Computed values

According to r2SCAN, Sr2ZnGa4Al3 (P-4m2, no. 115) has an imaginary part of the interband dielectric function at 0.5 eV of 37, an imaginary part of the interband dielectric function at 0.75 eV of 25, an imaginary part of the interband dielectric function at 1 eV of 19, an imaginary part of the interband dielectric function at 1.25 eV of 18, an imaginary part of the interband dielectric function at 1.5 eV of 20 and an imaginary part of the interband dielectric function at 2 eV of 26.
According to r2SCAN, Ti2Ru5GaB2 (P4/mbm, no. 127) has an imaginary part of the interband dielectric function at 0.5 eV of 54, an imaginary part of the interband dielectric function at 0.75 eV of 26, an imaginary part of the interband dielectric function at 1 eV of 23, an imaginary part of the interband dielectric function at 1.25 eV of 21, an imaginary part of the interband dielectric function at 1.5 eV of 20 and an imaginary part of the interband dielectric function at 2 eV of 28.